formula  symmetry  functional  L*  CIELAB a*  CIE 1976 b* coordinate  C* value in CIELAB color space
hexagonal Sc3Zr3PdTe2  #189  r²SCAN  79  -3  4  5
rhombohedral Ba3Pt8Ag  #160  r²SCAN  80  -3  10  10